First-principles data

Crystal; Space group; Method; Result
PbBeS2; R3m, No. 160; MACE-MPA-0 (machine-learned potential); "cell volume V (hexagonal axes) 269.8 Å³; number of formula units Z 3; volume per atom 22.48 Å³"
Al5PtNi2; I4/mmm, No. 139; EAM (force field); "cell volume V 234.2 Å³; number of atoms in the cell 16; volume per atom 14.64 Å³"
MoAl; Cmmm, No. 65; rev-vdW-DF2; "cell volume V 61.33 Å³; number of atoms in the cell 4; volume per atom 15.33 Å³"
Ra3(O2)F4; P21/c, No. 14; r2SCAN+rVV10; "cell volume V 365.9 Å³; number of atoms in the cell 18"
Y4Zr3O12; P1, No. 1; r²SCAN; "cell volume V (Z = 1) 251.6 Å³; volume per atom 13.24 Å³"
AgCu2AsSe4; P-42m; optB88-vdW; "cell volume V (Z = 1) 176.3 Å³; volume per atom 22.04 Å³"
Zn6InSn; P-6m2, No. 187; AM05; "cell volume V 139.0 Å³; number of formula units Z 1"
TaNb5C3; Cm; r²SCAN; cell volume V (18 atoms) 252.0 Å³
Zn2Al; P-3m1, No. 164; r²SCAN; cell volume V (3 atoms) 44.73 Å³
PdInO2; P63/mmc, No. 194; optPBE-vdW; "cell volume V 117.0 Å³; number of atoms in the cell 8"
Zr2AuGa; I4/mmm, No. 139; DFT-LDA; "cell volume V 144.4 Å³; number of formula units Z 2; volume per atom 18.05 Å³"
La4N2O3; P-6m2, No. 187; GGA-PBE; "cell volume V 165.6 Å³; number of atoms in the cell 9"
CoCu; P4/mmm; DFT-LDA; "cell volume V (2 atoms) 20.99 Å³; volume per atom 10.49 Å³"
La2HfTiO6; P21/c; r²SCAN; cell volume V (20 atoms) 268.4 Å³
zinc-blende GaP; F-43m; GGA-PBE; cell volume V (8 atoms) 168.3 Å³
YNi; P63/mmc, No. 194; SevenNet-0 (machine-learned potential); "cell volume V (Z = 2) 84.49 Å³; volume per atom 21.12 Å³"
Ta7Mo2In; Cmcm; r2SCAN+rVV10; "cell volume V 718.4 Å³; number of atoms in the cell 40"
Al5P3As2; Imm2, No. 44; r²SCAN; "cell volume V 429.0 Å³; number of formula units Z 2"
HfMoN2; P3m1; MACE-MPA-0 (machine-learned potential); "cell volume V 88.14 Å³; number of formula units Z 2"
MnCl2; Pbcn, No. 60; r2SCAN+U+rVV10; "cell volume V (Z = 4) 261.8 Å³; volume per atom 21.82 Å³"
Ru2Co3Si10; R-3m, No. 166; PET-OMat-S (machine-learned potential); cell volume V (hexagonal axes, Z = 3) 621.0 Å³
MoCoPt2; P4/mmm, No. 123; MACE-MPA-0 (machine-learned potential); "cell volume V 57.52 Å³; number of formula units Z 1"
rock-salt NbC; Fm-3m; GGA-PBEsol; "cell volume V 88.00 Å³; number of formula units Z 4; volume per atom 11.00 Å³"
TiNbMoPt; F-43m, No. 216; SCAN; "cell volume V 254.3 Å³; number of formula units Z 4; volume per atom 15.89 Å³"